1. B3C5Rb (space group Amm2, No. 38): PBE cell volume V 278.8 Å³, number of atoms in the cell 18
2. Cl6Li2Pt (space group Fm-3m, No. 225): SevenNet-0+D3(BJ) (machine-learned potential) volume of the conventional unit cell 805.1 Å³, number of atoms in the cell 36, volume per atom 22.37 Å³
3. TiMnRu2 (space group Fm-3m): r2SCAN volume of the conventional unit cell (16 atoms) 223.7 Å³
4. Hf2CN (space group R-3m): r2SCAN unit cell volume (hexagonal axes, Z = 3) 144.5 Å³, volume per atom 12.04 Å³
5. Br6LiNa2Pu (space group R3, No. 146): r²SCAN+rVV10 volume of the conventional unit cell (hexagonal axes) 876.0 Å³, number of formula units Z 3
6. S5SnTeW2 (space group Cm, No. 8): HSE06+D3 cell volume V 391.7 Å³, number of formula units Z 2, volume per atom 21.76 Å³
7. CdCo2P2 (space group I4/mmm): r²SCAN+SOC conventional cell volume 131.9 Å³, number of formula units Z 2
8. BN (boron nitride) (space group P63/mmc, No. 194): LDA volume of the conventional unit cell 33.85 Å³, number of atoms in the cell 4, volume per atom 8.463 Å³
9. TiNb2Sn (space group P4/mmm): r2SCAN unit-cell volume (4 atoms) 73.28 Å³, volume per atom 18.32 Å³
10. CsBF4 (space group F-43m): PBE cell volume 490.8 Å³, number of formula units Z 4
11. Cd4HgSe5 (space group Cm, No. 8): MACE-MPA-0+D3(BJ) (machine-learned potential) conventional cell volume (20 atoms) 582.0 Å³
12. Zr3VCN3 (space group Amm2): MACE-MPA-0 (machine-learned potential) cell volume V 184.9 Å³, number of atoms in the cell 16, volume per atom 11.55 Å³
13. Mg4Se3Te (space group R3m, No. 160): revTPSS conventional cell volume (hexagonal axes) 679.0 Å³, number of formula units Z 3
14. Ti2W3 (space group R-3m, No. 166): PBEsol unit-cell volume (hexagonal axes) 234.2 Å³, number of atoms in the cell 15
15. AgO2Sm (space group R-3m, No. 166): PBEsol volume of the unit cell (hexagonal axes, 12 atoms) 168.9 Å³
16. CuPd2Sn (space group Fm-3m, No. 225): LDA cell volume 235.8 Å³, number of formula units Z 4
17. BaC3Mg2Y2 (space group P4mm, No. 99): r2SCAN cell volume (Z = 4) 757.1 Å³, volume per atom 23.66 Å³
18. MgLu3O (space group Pm-3m): HSE06 cell volume V (5 atoms) 105.1 Å³
19. TiNbZn2 (space group P4/mmm): r2SCAN unit-cell volume 61.96 Å³, number of formula units Z 1
20. B2NP (space group R3m): TPSS cell volume V (hexagonal axes, Z = 3) 106.3 Å³
21. In2Mg6N (space group Fm-3m, No. 225): r2SCAN volume of the conventional unit cell 689.0 Å³, number of atoms in the cell 36
22. AlAs4B2Ga (space group Imm2, No. 44): PET-OMat-S (machine-learned potential) unit-cell volume 601.4 Å³, number of formula units Z 4
23. Ga5N2AsSb2 (space group I-4m2): r2SCAN unit cell volume 393.1 Å³, number of formula units Z 2, volume per atom 19.66 Å³
24. cristobalite-type NOP (space group I212121, No. 24): PET-MAD-S 1.6 (machine-learned potential) cell volume V (12 atoms) 149.5 Å³